Simulation summary

With r²SCAN+rVV10, we obtain for monoclinic In3SnI5 (space group C2/c) a ΔEf of -0.51 eV/atom. Calculations on monoclinic La3NTeSe (space group P21/m) with r²SCAN+rVV10 yield a ΔEf of -1.85 eV/atom. With r2SCAN, we obtain for GaAlSSe2 (space group Cc) a ΔEf of -0.91 eV/atom. Calculations on tetragonal PdPt2Al3 (space group P4/mmm) with rev-vdW-DF2 yield a ΔEf of -0.91 eV/atom. With r2SCAN, we obtain for orthorhombic PbIn2S4 (space group Cmcm) a ΔEf of -0.72 eV/atom. With r2SCAN, we obtain for tetragonal Ta8Cr (space group I4/mmm) a ΔEf of 0.05 eV/atom. Calculations on hexagonal SrTaGe3 (space group P63/mmc) with r2SCAN yield a ΔEf of -0.43 eV/atom. Calculations on orthorhombic CoV3O8 (space group Iba2) with r²SCAN+U yield a ΔEf of -2.22 eV/atom. With r²SCAN+rVV10, we obtain for a random substitutional alloy of Cd0.125Zn0.875GeAs2 (space group I-42d) a ΔEf of -0.20 eV/atom. Calculations on AgMg2AlSe4 (space group Pmn21) with HSE06 yield a ΔEf of -1.10 eV/atom. Calculations on monoclinic Al4B2N4AsP (space group Cm) with r2SCAN yield a ΔEf of -0.88 eV/atom. With r²SCAN+rVV10, we obtain for orthorhombic AgGa4Te7 (space group Pmn21) a ΔEf of -0.24 eV/atom. Calculations on tetragonal SrCaNb2O6 (space group P4/mmm) with r2SCAN yield a ΔEf of -3.08 eV/atom. Calculations on triclinic Ca2SiGe3O10 (space group P-1) with MACE-MPA-0+D3(BJ) (machine-learned potential) yield a ΔEf of -2.51 eV/atom. With r2SCAN, we obtain for orthorhombic CaAuGa2Al (space group Imm2) a ΔEf of -0.59 eV/atom. Calculations on orthorhombic TbRhGe (space group Pnma) with r2SCAN yield a ΔEf of -1.06 eV/atom. Calculations on CaMo2O4 (space group I41/amd) with BEEF-vdW yield a ΔEf of -1.97 eV/atom. With r2SCAN, we obtain for rhombohedral YIrF6 (space group R-3) a ΔEf of -2.94 eV/atom. With r2SCAN, we obtain for tetragonal SrZnAsF (space group P4/nmm) a ΔEf of -2.12 eV/atom. With r²SCAN+rVV10, we obtain for trigonal RbCaInCl6 (space group P-31c) a ΔEf of -2.11 eV/atom. Calculations on Ca3Al2Ge3O12 garnet with r2SCAN yield a ΔEf of -2.78 eV/atom. Calculations on tetragonal Mn3Pt12Al (space group P4/mmm) with r2SCAN yield a ΔEf of -0.56 eV/atom. Calculations on orthorhombic RaSrPb2O6 (space group Pmc21) with r2SCAN yield a ΔEf of -1.87 eV/atom. Calculations on orthorhombic GdNi4Si (space group Cmmm) with r2SCAN yield a ΔEf of -0.56 eV/atom. Calculations on monoclinic La3Pt2Ga4 (space group C2/m) with r2SCAN yield a ΔEf of -0.95 eV/atom. With r²SCAN+U, we obtain for Cu3Fe4CmO12 (space group Im-3) a ΔEf of -1.54 eV/atom. With r2SCAN, we obtain for monoclinic FrPuSbO6 (space group C2/m) a ΔEf of -2.15 eV/atom. With r2SCAN, we obtain for monoclinic Ca2CmTaO6 (space group Pc) a ΔEf of -3.39 eV/atom. Calculations on rhombohedral AuTl5Sb2 (space group R-3m) with r²SCAN+rVV10 yield a ΔEf of -0.02 eV/atom. With r²SCAN+rVV10, we obtain for monoclinic BaBiSb (space group P21/m) a ΔEf of -0.86 eV/atom. Calculations on tetragonal MnFe6Pt3Ni4 (space group P4mm) with PET-OMat-S (machine-learned potential) yield a ΔEf of -0.11 eV/atom. With r²SCAN+rVV10, we obtain for triclinic MgGa2Te2Se2 (space group P1) a ΔEf of -0.73 eV/atom.